| crystal | symmetry | theory | magnetic moment [μB per atom] |
|---|---|---|---|
| SrLuPt2P2 | P-3m1 | DFT-r2SCAN | 0.00 |